DFT results

Formula & Space group & System & Method & Result \\
\hline
cesium strontium protactinium sulfide Cs3Sr2PaS6 & C2/m & calculated at 300 K & r²SCAN+rVV10 & heat-carrier mean free path (median) 26 nm; median group speed of heat-conducting phonon modes 1.8 km s⁻¹; median heat-carrier lifetime 15 ps \\
Ca3LaNi2Co2N4 & Cmm2 & - & r2SCAN & atomic volume 15.3 Å³ per atom \\
barium vanadium fluoride BaVF6 & R-3m & - & WC & atomic volume 14.0 Å³ per atom \\
LiNbO3-type ZnSnO3 & R3c & - & r2SCAN & minimum zinc–oxygen bond distance d_min 1.99 angstrom; minimum tin–oxygen bond distance d_min 2.04 angstrom \\